We ran r2SCAN+U on BaY2CoO5 in Pnma, no. 62 and found that its unit cell volume is 497.5 Å³ and its number of atoms in the cell is 36.